Computed values

| crystal | symmetry | case | theory | theoretical photodiode Eg [eV] |
|---|---|---|---|---|
| ordered Sc0.25Al0.75N | Pmn21 | wavelength: 670, thickness: 2500, diameter: 30, bias: 5, gap: HSE06, bands: semilocal | HSE06, without spin-orbit coupling | 5.05 |